Q: What does r2SCAN+U give for V5O12 (C2)?
A: The bandgap pressure coefficient α_P is -23.5 meV/GPa, the theoretical slope of E_g versus the natural logarithm of volume is 1.10 eV, the theoretical change in the smallest direct energy gap per unit volumetric strain is 0.60 eV, the relative change in magnetic moment per unit volumetric strain, (dM/M)/(dV/V) is 0.30 and the incompressibility K is 47.0 GPa.

Q: What does r2SCAN give for B1 Ba1 Bi1 O4 (C2/m)?
A: The bandgap pressure coefficient α_P is 9.3 meV/GPa, the theoretical slope of E_g versus the natural logarithm of volume is -0.45 eV, the theoretical change in the smallest direct energy gap per unit volumetric strain is -1.23 eV and the incompressibility K is 48.4 GPa.

Q: What does r2SCAN give for Hf1 N2 O1 Ti1 (I4mm)?
A: The bandgap pressure coefficient α_P is 3.3 meV/GPa, the theoretical slope of E_g versus the natural logarithm of volume is -0.57 eV, the theoretical change in the smallest direct energy gap per unit volumetric strain is -0.71 eV and the incompressibility K is 170 GPa.

Task: estimate the r2SCAN+rVV10 result for BaSn2S3 (P21/m).
Answer: bandgap pressure coefficient α_P -38.5 meV/GPa, theoretical slope of E_g versus the natural logarithm of volume 1.35 eV, theoretical change in the smallest direct energy gap per unit volumetric strain 1.35 eV and incompressibility K 35.0 GPa

Task: estimate the r2SCAN+rVV10 result for C8H5FO4 (P21/m).
Answer: bandgap pressure coefficient α_P -177 meV/GPa, theoretical slope of E_g versus the natural logarithm of volume 2.11 eV, theoretical change in the smallest direct energy gap per unit volumetric strain 2.16 eV and incompressibility K 11.9 GPa

Task: estimate the r2SCAN result for Ag3Mg2(PO4)3 (C2/c).
Answer: bandgap pressure coefficient α_P 7.6 meV/GPa, theoretical slope of E_g versus the natural logarithm of volume -0.87 eV, theoretical change in the smallest direct energy gap per unit volumetric strain -0.89 eV, relative change in magnetic moment per unit volumetric strain, (dM/M)/(dV/V) -0.81 and incompressibility K 114 GPa

Q: What does r2SCAN give for Bi4 Hf3 Ni4 (I-42m)?
A: The bandgap pressure coefficient α_P is 15.2 meV/GPa, the theoretical slope of E_g versus the natural logarithm of volume is -1.64 eV, the theoretical change in the smallest direct energy gap per unit volumetric strain is -1.68 eV and the incompressibility K is 108 GPa.

Task: estimate the r2SCAN result for Mg1 S14 Sn2 Y6 (P3).
Answer: bandgap pressure coefficient α_P 17.5 meV/GPa, theoretical slope of E_g versus the natural logarithm of volume -1.12 eV, theoretical change in the smallest direct energy gap per unit volumetric strain -1.13 eV and incompressibility K 63.8 GPa